Simulation summary

HgSe<sub>2</sub>TeTl<sub>4</sub> (space group #72) by r2SCAN+rVV10 → shear modulus 10 GPa, Young's modulus 26 GPa
B<sub>3</sub>CoV (space group #63) by r2SCAN → bulk modulus 307 GPa